Computed values

crystal, symmetry, functional, remark, result
K2Sb2STe2Se, "P1, #1", PBEsol, -, unit-cell volume 274.6 Å³; number of formula units Z 1; volume per atom 34.33 Å³
tetradymite-type Bi2Se2Te, -, LDA, -, "unit-cell volume (hexagonal axes, 15 atoms) 435.7 Å³"
K2TiNiH6, "P-3m1, #164", r²SCAN+rVV10, -, unit-cell volume (10 atoms) 141.4 Å³; volume per atom 14.14 Å³
MgPt2Ga, "P4/mmm, #123", HSE06, -, unit-cell volume 59.67 Å³; number of atoms in the cell 4; volume per atom 14.92 Å³
Sc27GeN25, P4mm, r2SCAN, -, unit-cell volume (53 atoms) 634.9 Å³
ordered Ga0.75Al0.25As, "Cm, #8", r2SCAN, -, unit-cell volume 371.8 Å³; number of atoms in the cell 16
CSi7, P-4m2, MACE-MPA-0 (machine-learned potential), -, unit-cell volume 139.9 Å³; number of formula units Z 1
AcScTeO6, P312, r²SCAN+rVV10, -, unit-cell volume (Z = 1) 131.5 Å³; volume per atom 14.61 Å³
Ta5NbC4, "P4/m, #83", r2SCAN, -, unit-cell volume 120.4 Å³; number of formula units Z 1
HgZn2Se3, "Imm2, #44", r²SCAN+rVV10, -, unit-cell volume 292.4 Å³; number of formula units Z 2; volume per atom 24.37 Å³
CaNi2P2, "I4/mmm, #139", r²SCAN+rVV10, -, unit-cell volume 139.6 Å³; number of atoms in the cell 10
ScHfMo4, "F-43m, #216", LDA, -, unit-cell volume 410.5 Å³; number of formula units Z 4
VNi2Zn, P4/mmm, SCAN+rVV10, -, unit-cell volume (4 atoms) 45.50 Å³
La2ZnGe3, Imm2, r2SCAN, -, unit-cell volume 280.1 Å³; number of formula units Z 2; volume per atom 23.34 Å³
TiPd2Cd, P4/mmm, PBE, -, unit-cell volume (4 atoms) 67.90 Å³
PbZnTe2, "P6_3mc, #186", r²SCAN+rVV10, -, unit-cell volume 261.0 Å³; number of formula units Z 2
CaRu2BGe2, "P4/mmm, #123", PBEsol, -, unit-cell volume (Z = 1) 93.27 Å³; volume per atom 15.55 Å³
RbYS2, "R-3m, #166", rVV10, -, "unit-cell volume (hexagonal axes, Z = 3) 329.6 Å³"
ZnCd4S4Se, Cm, PET-MAD-S 1.6 (machine-learned potential), -, unit-cell volume 494.6 Å³; number of formula units Z 2
Hg2AsF6, "I4/mmm, #139", r²SCAN+rVV10, -, unit-cell volume 315.9 Å³; number of atoms in the cell 18; volume per atom 17.55 Å³
Mg3ZnS2Te2, R3m, PBEsol, -, "unit-cell volume (hexagonal axes, 24 atoms) 634.1 Å³; volume per atom 26.42 Å³"
Cu13Be3Ge2, P-6m2, r2SCAN, -, unit-cell volume 204.3 Å³; number of atoms in the cell 18
MgSc2O4, "Cmcm, #63", PBEsol, -, unit-cell volume (Z = 4) 302.1 Å³
PdZn3, P-6m2, CHGNet 0.3.0 (machine-learned potential), doubtful: it relaxed to a cell whose proportions differ from the given one's by over 8%, unit-cell volume 60.47 Å³; number of formula units Z 1